First-principles data

When U2Co2In (P4/mbm, tetragonal) is calculated with r²SCAN, the Bader partial charge averaged over U sites is 1.06 e, the Bader partial charge averaged over Co sites is -0.90 e and the Bader partial charge averaged over In sites is -0.30 e.

We ran r²SCAN+rVV10 on AgPI3 (P-1, triclinic) and found that its Bader partial charge averaged over Ag sites is 0.32 e, its Bader partial charge averaged over P sites is 0.23 e and its Bader partial charge averaged over I sites is -0.18 e.

We ran r²SCAN on calcium nitride (Ca3N2) (Pbcn, orthorhombic) and found that its Bader partial charge averaged over Ca sites is 1.37 e and its Bader partial charge averaged over N sites is -2.06 e.

When La2Pt3Sb (Fmmm, orthorhombic) is calculated with r²SCAN, the Bader partial charge averaged over La sites is 1.71 e, the Bader partial charge averaged over Pt sites is -1.02 e and the Bader partial charge averaged over Sb sites is -0.36 e.

When YScZr2As4 (P2/m, monoclinic) is calculated with r²SCAN, the Bader partial charge averaged over Y sites is 1.74 e, the Bader partial charge averaged over Sc sites is 1.65 e, the Bader partial charge averaged over Zr sites is 1.74 e and the Bader partial charge averaged over As sites is -1.72 e.

We ran r²SCAN on LaGa2Al6 (P4/mmm, tetragonal) and found that its Bader partial charge averaged over La sites is 1.35 e, its Bader partial charge averaged over Ga sites is -1.63 e and its Bader partial charge averaged over Al sites is 0.32 e.

We ran r²SCAN on Zr2InN (Cmcm, orthorhombic) and found that its Bader partial charge averaged over Zr sites is 1.40 e, its Bader partial charge averaged over In sites is -0.83 e and its Bader partial charge averaged over N sites is -1.96 e.

We ran r²SCAN+U+rVV10 on CsFe2GeI8 (P1, triclinic) and found that its Bader partial charge averaged over Cs sites is 0.85 e, its Bader partial charge averaged over Fe sites is 1.09 e, its Bader partial charge averaged over Ge sites is 0.77 e and its Bader partial charge averaged over I sites is -0.47 e.

When CrCoNi3 (P21/m) is calculated with r²SCAN, the Bader partial charge averaged over Cr sites is 0.68 e, the Bader partial charge averaged over Co sites is 0.06 e and the Bader partial charge averaged over Ni sites is -0.25 e.

When Hf2RhGe2 (P4/mbm) is calculated with r²SCAN, the Bader partial charge averaged over Hf sites is 1.47 e, the Bader partial charge averaged over Rh sites is -1.07 e and the Bader partial charge averaged over Ge sites is -0.93 e.

We ran r²SCAN on TlNiIO6 (P312, trigonal) and found that its Bader partial charge averaged over Tl sites is 1.76 e, its Bader partial charge averaged over Ni sites is 1.36 e, its Bader partial charge averaged over I sites is 3.57 e and its Bader partial charge averaged over O sites is -1.11 e.

We ran r²SCAN on La2CoNi2 (Immm, orthorhombic) and found that its Bader partial charge averaged over La sites is 1.13 e, its Bader partial charge averaged over Co sites is -0.53 e and its Bader partial charge averaged over Ni sites is -0.86 e.

We ran r²SCAN on YMg11Rh (C2/m, monoclinic) and found that its Bader partial charge averaged over Y sites is 1.38 e, its Bader partial charge averaged over Mg sites is 0.86 e and its Bader partial charge averaged over Rh sites is -6.90 e.

When Ti3Nb3Si2 (R32, rhombohedral) is calculated with r²SCAN, the Bader partial charge averaged over Ti sites is 1.01 e, the Bader partial charge averaged over Nb sites is 0.04 e and the Bader partial charge averaged over Si sites is -1.58 e.

When Fr2LiYbCl6 (Fm-3m, cubic) is calculated with r²SCAN+rVV10, the Bader partial charge averaged over Fr sites is 0.88 e, the Bader partial charge averaged over Li sites is 0.92 e, the Bader partial charge averaged over Yb sites is 2.06 e and the Bader partial charge averaged over Cl sites is -0.79 e.

We ran r²SCAN+rVV10 on Sr2La4As3N2 (I4/mmm, tetragonal) and found that its Bader partial charge averaged over Sr sites is 1.44 e, its Bader partial charge averaged over La sites is 1.60 e, its Bader partial charge averaged over As sites is -1.89 e and its Bader partial charge averaged over N sites is -1.79 e.